Q: What does r²SCAN+rVV10 give for Ccce AuSn$_{4}$ (001) on a P$\bar{3}$m1 Ge$_{2}$Sb$_{2}$Te$_{5}$ (0001) substrate (remark: this method failed a lab check: work of separation)?
A: The work of separation is 0.396 J/m².

Q: What does r²SCAN+rVV10 with HSE06 band edges give for Pm$\bar{3}$m BaSnO$_{3}$ (100) covered by R$\bar{3}$m NaYS$_{2}$ (10$\bar{1}$4)?
A: The valence offset (film less substrate) is 1.64 eV and the conduction offset (film less substrate) is 2.24 eV.

Task: estimate the r²SCAN+rVV10 result for MgS$_{2}$O$_{6}$F$_{2}$ in P$\bar{3}$ (at 300 K).
Answer: frequency below which heat is carried in 100 nm grains (90%) 327 cm-1

Q: What does DFT (r2SCAN) give for NiRhAs4 in P21/c?
A: The formation energy is -0.34 eV per atom.

Task: estimate the r²SCAN+rVV10 shifted to the HSE06 gap result for HgYTlS$_{3}$ in Cmcm.
Answer: theoretical onset above band gap 0.41 eV, onset of direct absorption at 10 per μm 3.11 eV, direct absorption at 589 nm 0.00 per μm and efficiency of an ideal solar cell 0.5 μm thick by direct absorption 8.4 %

Task: estimate the r²SCAN+rVV10 with HSE06 band edges result for substitutional As on the P site in CdSbP in C2 (in the growth that favours it most).
Answer: formation energy with Fermi level at valence band top (charge 0) -0.07 eV

Q: What does r²SCAN+U give for Ta3V(PO4)6 in P1?
A: The elastic constant (C24) is 8.0 GPa, the elastic constant (C25) is -2.7 GPa, the elastic constant (C26) is -1.2 GPa, the elastic constant (C34) is -0.3 GPa, the elastic constant (C35) is -0.9 GPa and the elastic constant (C36) is 0.5 GPa.

Q: What does r²SCAN+rVV10 give for Pm$\bar{3}$m ZrIr$_{3}$ (111) on a P6/mmm TaB$_{2}$ (0001) substrate?
A: The work of separation is 5.81 J/m², the shortest distance across is 2.56 Å and the contact potential is -0.137 eV.

Q: What does SevenNet-l3i5 (machine-learned potential) give for Zn$_{2}$Cd$_{2}$S$_{3}$Te in R3m?
A: The formation energy is -0.59 eV per atom.

Q: What does DFT (r2SCAN) give for Ga$_{4}$Au$_{3}$Ca$_{2}$ in Cmce?
A: The permittivity at 633 nm (ε1) is -15 and the permittivity at 633 nm (ε2) is 17.

Task: estimate the DFT (r2SCAN) result for TaCr$_{3}$Na$_{3}$Se$_{8}$ in R$\bar{3}$m.
Answer: field gradient Vzz (Na) -0.31 ×10²¹ V/m², field gradient's asymmetry (Na) 0.43, quadrupole coupling size (Na) 0.778 MHz, highest NQR line (Na) 0.401 MHz, field gradient Vzz (Cr) -2.18 ×10²¹ V/m² and field gradient's asymmetry (Cr) 0.11

Task: estimate the PET-OMAD-S (machine-learned potential) result for SrAsH in P21/m (+1.6% biaxial strain in the (010) plane).
Answer: lowest optical phonon at the zone centre (negative if imaginary) 56.01 cm⁻¹

Q: What does DFT (r2SCAN) give for TcK$_{3}$O$_{4}$ in Pmn2$_{1}$?
A: The mean Bader charge (K) is 0.85 e, the mean Bader charge (Tc) is 1.95 e and the mean Bader charge (O) is -1.12 e.

Task: estimate the DFT (r2SCAN) result for Pr6Fe13Tl in I4/mcm.
Answer: mean Bader basin volume (Pr) 26.0 Å³, mean Bader basin volume (Fe) 15.2 Å³ and mean Bader basin volume (Tl) 42.4 Å³

Task: estimate the DFT (r2SCAN) result for the (112) surface of TiMo7 in P4/mmm.
Answer: surface energy 2.97 J/m²

Q: What does DFT-PBEsol give for the AlCoLa (100) surface in P2$_{1}$/c (9.4 Å film)?
A: The density of states within about 0.2 eV of the Fermi level is 0.862 states/eV per atom.

Task: estimate the DFT (r2SCAN) result for NiIrZrMg in F$\bar{4}$3m.
Answer: lowest optical phonon at the zone centre (negative if imaginary) 135.6 cm⁻¹

Q: What does DFT (r2SCAN) give for InZnAu$_{4}$Sc$_{2}$ in R$\bar{3}$m?
A: The interband ε2 (0.5 eV) is 80, the interband ε2 (0.75 eV) is 43, the interband ε2 (1 eV) is 34, the interband ε2 (1.25 eV) is 24, the interband ε2 (1.5 eV) is 15 and the interband ε2 (2 eV) is 9.8.

Q: What does hybrid DFT (HSE06) give for Bi$_{2}$CsF$_{7}$ in Cmmm (+1.5% uniaxial strain along [001], other dimensions held)?
A: The lowest optical phonon at the zone centre (negative if imaginary) is -125.3 cm⁻¹.

Q: What does DFT (r2SCAN) give for Sc2Rh5B2Sb in P4/mbm?
A: The states at Fermi level with spin-orbit coupling is 0.28 per eV per atom.

Q: What does DFT (r2SCAN) give for Ga$_{2}$SrBaSi$_{2}$ in P$\bar{3}$m1?
A: The interband ε2 (0.5 eV) is 7.1, the interband ε2 (0.75 eV) is 10, the interband ε2 (1 eV) is 11, the interband ε2 (1.25 eV) is 7.5, the interband ε2 (1.5 eV) is 5.7 and the interband ε2 (2 eV) is 9.2.

Task: estimate the r²SCAN+rVV10 result for Fm$\bar{3}$m Ag (110) on a Fm$\bar{3}$m GeTe (110) substrate, lattice match 4.
Answer: shortest distance across 2.90 Å and interface dipole -0.456 eV

Q: What does r²SCAN+rVV10 give for Cu$_{2}$CoGeAs$_{3}$ in P2$_{1}$/c?
A: The volume is 15.5 Å³ per atom.

Task: estimate the r²SCAN+rVV10 result for glassy Hf$_{0.84}$Mg$_{0.16}$O$_{1.84}$ (remark: a learned potential made the glass).
Answer: electronic dielectric constant 4.23 and static dielectric constant 20.1

Task: estimate the r²SCAN+rVV10 and r²SCAN result for Ga$_{4}$GeSb$_{2}$Se in I$\bar{4}$2m.
Answer: mean electronic permittivity 14.43

Q: What does DFT (r2SCAN) give for the P interstitial in AlZr$_{4}$C$_{2}$ in Cmcm?
A: The binding energy of one added P atom is -0.71 eV, the volume that one added P atom takes up is 15.8 Å³ and the change of the cell's net moment with one P atom added is 0.00 μB.

Task: estimate the hybrid DFT (HSE06) result for substitutional Mg on the Mn site in InMnMoC in P$\bar{3}$m1 (1 in 8).
Answer: density of states within about 0.4 eV of the Fermi level 0.363 states/eV per atom, spin polarisation near the Fermi level 1.44 %, net spin moment of the cell 23.95 μB and largest spin moment on one atom 3.748 μB

Task: estimate the DFT (r2SCAN) result for Pd$_{3}$LaS$_{4}$ in Pm$\bar{3}$n.
Answer: density 6.28 g/cm³, energy above competing phases -40 meV/atom, cohesive energy 4.63 eV/atom and states at Fermi level 0.44 per eV per atom

Task: estimate the r²SCAN with HSE06 band edges result for interstitial Se in wurtzite ZnSe (in the growth that favours it most).
Answer: formation energy with Fermi level in mid gap 2.33 eV

Task: estimate the MS1 result for Ni$_{2}$ZrHfSi$_{2}$Ge$_{2}$ in Pmm2 (1 + 1 superlattice).
Answer: theoretical band gap 0.00 eV

Q: What does Eliashberg theory (on r²SCAN's linear response, with PBEsol's spin-orbit correction) give for ThMgC in P4/nmm?
A: The Sommerfeld coefficient γ in r2SCAN, with any correction for spin-orbit coupling is 2.28 mJ/(mol K²), the superconducting temperature by anisotropic Eliashberg theory in r2SCAN, with any correction for spin-orbit coupling is 0.0 K, the electron-phonon coupling λ is 0.25, the superconducting temperature by isotropic Eliashberg theory is 0.0 K, the product of λ and the phonons' mean square energy in r2SCAN, with any correction for spin-orbit coupling is 259 meV² and the logarithmic mean energy of the phonons that couple in r2SCAN, with any correction for spin-orbit coupling is 23.3 meV.

Task: estimate the DFT-PBEsol result for AlCdCuTe$_{3}$ in Cm.
Answer: lowest optical phonon at the zone centre (negative if imaginary) 39.90 cm⁻¹, mean lattice thermal conductivity at 300 K 6.132 W/(m K) and mean lattice thermal conductivity at 300 K with a single isotope of each element 6.232 W/(m K)